Co3Ta(100) surface (I4/mmm, no. 139), film thickness 3.6 Å by SevenNet-0 (machine-learned potential) -> γ_surf 2.40 J/m^2
LaRbS2(11-20) surface (R-3m, no. 166), film thickness 8.5 Å by r²SCAN -> γ_surf 0.64 J/m^2
Heusler alloy GeRu2Ti(331) surface by r²SCAN -> γ_surf 2.74 J/m^2
CeInPd2(10-10) surface (P63/mmc, no. 194), film thickness 4.0 Å by HSE12s (remark: doubtful: it includes the strain energy of another functional's geometry) -> γ_surf 0.77 J/m^2